Simulation summary

Task: estimate the DFT-PBEsol result for Nb5MoC3N3 (P3m1).
Answer: cell volume V (12 atoms) 129.4 Å³ and volume per atom 10.78 Å³

Task: estimate the r²SCANh result for NdTaO4 (Cmc21).
Answer: cell volume V (Z = 4) 319.4 Å³

Q: What does DFT-PBEsol give for Gd3NiAg2 (P4/mmm)?
A: The cell volume V is 131.2 Å³ and the number of formula units Z is 1.

Task: estimate the r²SCAN+U result for monoclinic Gd2Mo3O12.
Answer: cell volume V (Z = 4) 937.0 Å³ and volume per atom 13.78 Å³

Task: estimate the MACE-MPA-0 (machine-learned potential) result for GeZnO2 (P3m1).
Answer: cell volume V 178.7 Å³, number of atoms in the cell 12 and volume per atom 14.89 Å³

Q: What does DFT-r2SCAN give for ReFe5Ni (R3m) (remark: doubtful)?
A: The cell volume V (hexagonal axes) is 260.7 Å³, the number of formula units Z is 3 and the volume per atom is 12.41 Å³.

Task: estimate the DFT-PBEsol result for PtCd2 (Fm-3m).
Answer: cell volume V (12 atoms) 252.2 Å³ and volume per atom 21.02 Å³

Q: What does SevenNet-l3i5 (machine-learned potential) give for AlMo5 (Cmmm)?
A: The cell volume V is 188.6 Å³ and the number of atoms in the cell is 12.

Task: estimate the MACE-MPA-0 (machine-learned potential) result for wurtzite InN (P63mc).
Answer: cell volume V 64.68 Å³ and number of atoms in the cell 4

Q: What does DFT-r2SCAN give for Zr8Ge7RuO32 (C2)?
A: The cell volume V (Z = 2) is 1014 Å³.

Q: What does DFT-PBE give for Sn2SSe (R-3m)?
A: The cell volume V (hexagonal axes) is 316.4 Å³, the number of atoms in the cell is 12 and the volume per atom is 26.37 Å³.

Task: estimate the DFT-r2SCAN result for inverse spinel MgIn2O4 (Imma).
Answer: cell volume V (Z = 4) 350.8 Å³

Task: estimate the DFT-PBEsol result for Ga5AlAs6 (P3m1).
Answer: cell volume V 272.8 Å³ and number of atoms in the cell 12

Q: What does PBE+U give for MnSbO2F2 (C2/c)?
A: The cell volume V (Z = 4) is 333.8 Å³ and the volume per atom is 13.91 Å³.

Task: estimate the DFT-PBE result for ScHf3Al12 (P4mm).
Answer: cell volume V 276.4 Å³ and number of atoms in the cell 16

Task: estimate the DFT-HSE06 result for ZrI3 (P-62m).
Answer: cell volume V 370.2 Å³ and number of atoms in the cell 8

Task: estimate the DFT-r2SCAN result for Zn3WN4 (Pmn21).
Answer: cell volume V (16 atoms) 194.9 Å³

Task: estimate the DFT (LDA) result for Ga5P4As (R3m).
Answer: cell volume V (hexagonal axes) 605.8 Å³ and number of formula units Z 3

Task: estimate the DFT-r2SCAN result for KCu2Se2 (I4/mmm).
Answer: cell volume V 214.3 Å³ and number of formula units Z 2

Q: What does DFT-r2SCAN give for ScNi5 (F-43m)?
A: The cell volume V is 291.8 Å³ and the number of formula units Z is 4.

Q: What does r²SCAN+rVV10 give for TiFe4In (F-43m) (remark: doubtful)?
A: The cell volume V (24 atoms) is 326.6 Å³.

Q: What does PW91 give for LiScHf2O6 (Pmm2)?
A: The cell volume V (Z = 1) is 140.3 Å³.

Task: estimate the PET-OMAD-S (machine-learned potential) result for α-SrSi2.
Answer: cell volume V 273.3 Å³ and number of atoms in the cell 12

Task: estimate the GFN1-xTB (tight binding) result for 1T-PtS2 (P-3m1) (remark: doubtful: it relaxed to a cell whose proportions differ from the given one's by over 8%).
Answer: cell volume V 48.55 Å³ and number of atoms in the cell 3

Task: estimate the MACE-MPA-0 (machine-learned potential) result for Sr6AlGaO2 (Fm-3m).
Answer: cell volume V 1095 Å³, number of formula units Z 4 and volume per atom 27.38 Å³

Q: What does PET-OMAD-S (machine-learned potential) give for ScPtP (P-6m2)?
A: The cell volume V is 49.08 Å³, the number of atoms in the cell is 3 and the volume per atom is 16.36 Å³.

Q: What does DFT-HSE06 give for Ba2ZnBi2 (Cmc21)?
A: The cell volume V (Z = 4) is 770.6 Å³ and the volume per atom is 38.53 Å³.

Task: estimate the DFT-r2SCAN result for WMo (Cmmm).
Answer: cell volume V 63.11 Å³ and number of atoms in the cell 4

Task: estimate the rMS-RPBEl result for TiNiSi (P4/nmm).
Answer: cell volume V 79.93 Å³ and number of formula units Z 2

Q: What does revPBE give for BC2N (Pmm2)?
A: The cell volume V (Z = 1) is 24.15 Å³.

Task: estimate the DFT-HSE06 result for Ra4ZrTi2SnO12 (R-3m).
Answer: cell volume V (hexagonal axes) 834.0 Å³, number of atoms in the cell 60 and volume per atom 13.90 Å³

Task: estimate the r²SCANh result for CuBe7Sn8As16 (I-4).
Answer: cell volume V (64 atoms) 1425 Å³